| crystal | space group | functional | result |
|---|---|---|---|
| cubic IrPdTi2 | Fm-3m, cubic | r²SCAN | Bader volume averaged over Ti sites 9.5 Å³; Bader volume averaged over Ir sites 23.6 Å³; Bader volume averaged over Pd sites 18.4 Å³ |
| Sc3Ni8Al | R3m | r²SCAN | Bader volume averaged over Sc sites 10.4 Å³; Bader volume averaged over Ni sites 14.2 Å³; Bader volume averaged over Al sites 11.3 Å³ |
| monoclinic HfNZr3 | Cm, monoclinic | r²SCAN | Bader volume averaged over Hf sites 27.1 Å³; Bader volume averaged over Zr sites 19.3 Å³; Bader volume averaged over N sites 11.7 Å³ |
| orthorhombic AuBrK4O | Cmcm, orthorhombic | r²SCAN+rVV10 | Bader volume averaged over K sites 22.1 Å³; Bader volume averaged over Au sites 53.4 Å³; Bader volume averaged over O sites 19.6 Å³; Bader volume averaged over Br sites 49.8 Å³ |
| monoclinic CaLa2SrTe4 | P2/m, monoclinic | r²SCAN+rVV10 | Bader volume averaged over Sr sites 19.8 Å³; Bader volume averaged over Ca sites 15.2 Å³; Bader volume averaged over La sites 25.1 Å³; Bader volume averaged over Te sites 46.5 Å³ |
| rhombohedral CrMoV2 | R-3m, rhombohedral | r²SCAN | Bader volume averaged over V sites 11.1 Å³; Bader volume averaged over Mo sites 18.5 Å³; Bader volume averaged over Cr sites 13.5 Å³ |
| monoclinic BiLiSe4Sn2 | P2/m, monoclinic | r²SCAN+rVV10 | Bader volume averaged over Li sites 4.2 Å³; Bader volume averaged over Bi sites 24.1 Å³; Bader volume averaged over Sn sites 22.8 Å³; Bader volume averaged over Se sites 32.3 Å³ |
| Pt6AlSn | P4/mmm | r²SCAN | Bader volume averaged over Pt sites 17.6 Å³; Bader volume averaged over Al sites 5.2 Å³; Bader volume averaged over Sn sites 13.5 Å³ |
| orthorhombic GaSeY2 | Cmcm, orthorhombic | r²SCAN | Bader volume averaged over Y sites 17.1 Å³; Bader volume averaged over Ga sites 29.2 Å³; Bader volume averaged over Se sites 32.2 Å³ |
| triclinic C19H11NO3 | P-1, triclinic | r²SCAN+rVV10 | Bader volume averaged over C sites 9.9 Å³; Bader volume averaged over H sites 6.1 Å³; Bader volume averaged over O sites 17.4 Å³; Bader volume averaged over N sites 10.9 Å³ |
| monoclinic Ba3In2Rh4 | C2/m, monoclinic | r²SCAN | Bader volume averaged over Ba sites 28.1 Å³; Bader volume averaged over Rh sites 25.4 Å³; Bader volume averaged over In sites 24.5 Å³ |
| Ba3Er2O5Cl2 | I4/mmm | r²SCAN | Bader volume averaged over Ba sites 24.8 Å³; Bader volume averaged over Er sites 12.7 Å³; Bader volume averaged over O sites 15.5 Å³; Bader volume averaged over Cl sites 30.8 Å³ |
| Rb2KEuF6 | P21/c | r²SCAN | Bader volume averaged over Rb sites 27.3 Å³; Bader volume averaged over K sites 19.4 Å³; Bader volume averaged over Eu sites 15.2 Å³; Bader volume averaged over F sites 18.7 Å³ |
| La4CoSn8 | Pmm2 | r²SCAN | Bader volume averaged over La sites 24.3 Å³; Bader volume averaged over Co sites 16.7 Å³; Bader volume averaged over Sn sites 31.8 Å³ |
| Rb2KUCl6 | C2/m | r²SCAN+U | Bader volume averaged over Rb sites 31.0 Å³; Bader volume averaged over K sites 21.1 Å³; Bader volume averaged over U sites 21.6 Å³; Bader volume averaged over Cl sites 38.9 Å³ |
| tetragonal GeP4Si2 | P-42m, tetragonal | r²SCAN | Bader volume averaged over Ge sites 16.4 Å³; Bader volume averaged over Si sites 9.5 Å³; Bader volume averaged over P sites 24.9 Å³ |